Cl on O's site in RbBe2P3O10 (C2/c) (site 8f at 0.17 0.07 0.86) was studied in r2SCAN with HSE06 band edges, where its E(+/-) - E_VBM equals 4.70 eV and its E_CBM - E(+/-) equals 2.90 eV.
Within DFT-r2SCAN, Ga4PdNiMg2 (Amm2) is found to have a shortest Ni–Ga distance of 2.44 Å, a shortest Pd–Ga distance of 2.57 Å, a shortest Mg–Ni distance of 2.59 Å and a shortest Mg–Pd distance of 2.63 Å.